r²SCAN run on monoclinic La₅YIr₃ (space group Cm) finished: unit cell volume = 574.4 Å³, number of atoms in the cell = 18
r²SCAN run on triclinic CdIn₂SnAs₃P (space group P1) finished: unit cell volume (16 atoms) = 444.0 Å³
PET-MAD-S 1.6 (machine-learned potential) run on SrCaZr2O6 (space group Pmn21) finished: unit cell volume = 267.7 Å³, number of atoms in the cell = 20, volume per atom = 13.39 Å³
GGA-PBEsol run on monoclinic Hf₂S₃ (space group C2/m) (remark: doubtful: two programs disagree under PBEsol) finished: unit cell volume (20 atoms) = 379.5 Å³
HSE run on tetragonal VPtGa₂ (space group P4/mmm) finished: unit cell volume (4 atoms) = 57.25 Å³
DFT-LDA run on monoclinic ordered In₀.₇₅Ga₀.₂₅N (space group Cm) finished: unit cell volume = 453.7 Å³, number of atoms in the cell = 32, volume per atom = 14.18 Å³
r²SCAN run on orthorhombic Au₄SnSb₃ (space group Imm2) finished: unit cell volume = 377.6 Å³, number of formula units Z = 2, volume per atom = 23.60 Å³
GGA-PBEsol run on orthorhombic B₃P₂N (space group Imm2) finished: unit cell volume = 114.2 Å³, number of atoms in the cell = 12
r²SCAN run on monoclinic SrIrIn₃ (space group P2₁/m) finished: unit cell volume = 248.8 Å³, number of atoms in the cell = 10
r²SCAN run on cubic La₆Pd₁₃Cd₄ (space group Im-3m) finished: unit cell volume (46 atoms) = 969.2 Å³
GGA-PBEsol run on tetragonal LaNbSe₄ (space group I4₁/a) finished: unit cell volume (Z = 4) = 659.9 Å³, volume per atom = 27.50 Å³
GGA-PBEsol run on tetragonal VRuMn₂ (space group P4/mmm) (remark: not the ground state) finished: unit cell volume = 48.27 Å³, number of atoms in the cell = 4, volume per atom = 12.07 Å³
PET-OMAD-S (machine-learned potential) run on tetragonal NiCu₂Pt (space group P4/mmm) finished: unit cell volume (Z = 1) = 48.23 Å³, volume per atom = 12.06 Å³
r²SCAN run on tetragonal ScSi₃ (space group I4/mmm) finished: unit cell volume (32 atoms) = 501.1 Å³
r²SCAN run on rhombohedral LaCoSbS (space group R-3m) finished: unit cell volume (hexagonal axes) = 586.9 Å³, number of atoms in the cell = 24
GGA-PBEsol run on tetragonal Ni₉AlSn₂ (space group P4/mmm) finished: unit cell volume = 143.1 Å³, number of formula units Z = 1, volume per atom = 11.93 Å³
GGA-PBEsol run on trigonal Sr₃Se₂Te (space group P-3m1) finished: unit cell volume (Z = 1) = 191.3 Å³
r²SCAN run on tetragonal WNi₂Ir (space group I-4m2) finished: unit cell volume (8 atoms) = 101.4 Å³
SevenNet-l3i5+D3(BJ) (machine-learned potential) run on BaSr3F4Cl4 (space group I4mm) finished: unit cell volume (24 atoms) = 498.4 Å³
SCAN+rVV10 run on tetragonal CdTe (space group P4₂/mnm) finished: unit cell volume (8 atoms) = 290.3 Å³
GGA-PBEsol run on tetragonal KCdAs (space group P4/nmm) finished: unit cell volume (6 atoms) = 161.0 Å³, volume per atom = 26.84 Å³
DFT-LDA run on shandite Rh₃Sn₂S₂ (space group R-3m) finished: unit cell volume (hexagonal axes) = 355.7 Å³, number of formula units Z = 3
PET-OMat-S (machine-learned potential) run on hexagonal Ta₂Zr₂MoP₅ (space group P-6m2) finished: unit cell volume (10 atoms) = 166.0 Å³
vdW-DF3-opt1 run on monoclinic CaInI₃ (space group P2₁/m) finished: unit cell volume = 397.2 Å³, number of atoms in the cell = 10, volume per atom = 39.72 Å³